Computed values

Crystal & Symmetry & Case & expt. & Theory & Remark & Surface energy σ [J m⁻²] \\
\hline
Nb3GaSi & Cmmm & (221) surface & - & r2SCAN meta-GGA & - & 2.4 \\
tetragonal Pt$_{2}$CuAl (221) & P4/mmm & - & - & r2SCAN meta-GGA & - & 1.9 \\
monoclinic Y$_{3}$Te$_{2}$S$_{2}$ (001) & C2/m & - & - & r2SCAN+rVV10 & - & 0.5 \\
Ho2Al3Si2 & C2/m & (11-2) surface, ending in Si over Ho2Al3 & - & r2SCAN meta-GGA & - & 1.1 \\
pure-silica chabazite (SiO2) & R-3m & (0001) surface & SiO2 (amorphous): mean surface energy 0.259 J/m² (296 K, heat of solution) & r2SCAN meta-GGA & may be polar & 1.9 \\
orthorhombic SrAu$_{10}$Zn$_{2}$ (101) & Fmmm & - & - & r2SCAN meta-GGA & - & 0.9 \\
hexagonal Ti$_{4}$CAs$_{3}$ (10$\bar{1}$1) & P6$_{3}$/mmc & - & - & r2SCAN meta-GGA & - & 1.3 \\
cubic CaLaIn$_{6}$ (110) & Fm$\bar{3}$m & - & - & r2SCAN meta-GGA & - & 0.8 \\
orthorhombic W$_{2}$Re$_{4}$B$_{3}$ (110) & Ima2 & - & - & r2SCAN+rVV10 & - & 3.9 \\
tetragonal Ba$_{4}$InBi$_{4}$ (210) & P4$_{2}$/nmc & - & - & r2SCAN meta-GGA & - & 0.4 \\
monoclinic CaNi$_{2}$In$_{2}$ (010) & C2/m & 11.9 Å film & - & r2SCAN+rVV10 & - & 1.3 \\
orthorhombic KSnCl$_{3}$ (001) & Pnma & - & - & r2SCAN+rVV10 & - & 0.2 \\
hexagonal U$_{2}$PdGa$_{3}$ (11$\bar{2}$0) & P6$_{3}$/mmc & - & - & r2SCAN meta-GGA & - & 1.4 \\
ScNb2B6 & P6/mmm & (10-10) surface, 4.6 Å film & - & r2SCAN meta-GGA & - & 3.8 \\
ferrielectric CuInP$_{2}$S$_{6}$ (113) & - & - & - & r2SCAN+rVV10 & perhaps lowered by a distortion & 0.4 \\
hexagonal Fe$_{7}$Co (11$\bar{2}$0) & P$\bar{6}$m2 & 3.6 Å film & - & SevenNet-l3i5 (machine-learned potential) & - & 1.9 \\